mTASK run on NaAs3O4Br2 (Amm2, #38) finished: hole mass (harmonic mean over directions) = 0.992 m_e
DFT-LDA run on MgCd2WO6 (R3, #146) finished: hole mass (harmonic mean over directions) = 2.497 m_e
GGA-PBEsol run on Al2GeSe (I-42d, #122), (001)-plane biaxial strain: -1.6% finished: hole mass (harmonic mean over directions) = 0.463 m_e, energy relative to the unstrained cell = 3.651 meV/atom, mean in-plane stress, positive in tension = -1.511 GPa
GGA-PBEsol run on In3GaAl2Sb5P (Cm, #8), keeping the In3GaAl2As5P lattice (remark: doubtful: this method may have relaxed the cell to another structure than the given one) finished: hole mass (harmonic mean over directions) = 0.223 m_e, median energy of the optical transitions = 3.415 eV